According to r2SCAN, BiPO4 (space group Cmcm) (at 8 gigapascals) has a d_max from O to its first coordination shell of 1.536 angstrom and a (V − V_0)/V_0 of -7.270 %.